DFT results

Calculations on Pt2CuAl [P4/mmm, #123] with DFT (PBEsol) yield a unit cell volume (Z = 1) of 54.44 Å³ and a volume per atom of 13.61 Å³. Calculations on TiIn3N4 [Pm-3m] with DFT (PBE) yield a unit cell volume (Z = 1) of 98.68 Å³.